DFT-HSE06 predicts that NbIrAgPt (Pmmm, #47) has a conventional cell volume of 62.65 Å³ and a number of formula units Z of 1.
DFT-r2SCAN gives KI5O12 (C2) a cell volume (36 atoms) of 617.8 Å³.
DFT-PBEsol gives Cd₂InPO₂ (I4/mmm, #139) a cell volume V of 206.8 Å³ and a number of atoms in the cell of 12.
r2SCAN+rVV10 predicts that TlAlSnTe₃ (Cmcm, #63) has a volume of the unit cell of 787.4 Å³ and a number of atoms in the cell of 24.
r2SCAN+rVV10 predicts that MoTi2S4Se2 (P-3m1) has a cell volume of 176.6 Å³ and a number of formula units Z of 1.
r2SCAN+U+rVV10 predicts that CrCl₂ (Immm, #71) has a volume of the unit cell of 311.2 Å³, a number of formula units Z of 4 and a volume per atom of 25.93 Å³.
B3PW91 predicts that CuMg₂AlS₄ (I4̄, #82) has a cell volume of 330.8 Å³ and a number of formula units Z of 2.
r2SCAN+rVV10 gives Tl3TeCl (C2/m) a cell volume V (Z = 4) of 685.0 Å³ and a volume per atom of 34.25 Å³.